First-principles data

Task: estimate the r2SCAN with HSE06 band edges result for the point defect Zr_La in La2Si2O7 (P1) (crystallographic site 1a located at 0.31, 0.0, 0.49) (remark: further charges may be stable).
Answer: full width at half maximum of the emission band at 300 K for hole capture at charge 0 0.70 eV

Q: What does DFT-r2SCAN give for YMg5Pt6 (P2/m)?
A: The volume is 16.5 Å^3/atom.

Q: What does DFT-HSE06 give for C5H5ON3 (P-1)?
A: The theoretical band-gap energy is 3.71 eV.

Q: What does DFT-r2SCAN give for ZrTi4Ni (P4/mmm)?
A: The hyperbolic window width is 0.00 eV and the average interband ε₂ between 800 and 2500 nm is 52.

Task: estimate the HSE06+D3 result for an atomically thin sheet of ordered Hf0.2Zr0.8Se2 (C2/m) (thickness 1 layer).
Answer: energy of cleavage 0.25 J/m2

Q: What does DFT-r2SCAN give for MoPd4Au (Pmmm)?
A: The mean Mo Bader volume is 13.6 Å3, the mean Pd Bader volume is 15.2 Å3 and the mean Au Bader volume is 17.4 Å3.

Task: estimate the DFT-r2SCAN result for the point defect Li_Al in fluorite-type PtAl2 (1 of 16 replaced).
Answer: electronic density of states near the Fermi level (within about 0.4 eV) 0.375 states/eV per atom

Task: estimate the r2SCAN+U result for a (111)-oriented surface of wolframite-type NiMoO4 (outermost layer O, subsurface O and O, from the bulk band edges).
Answer: E_vac − E_CBM 5.37 eV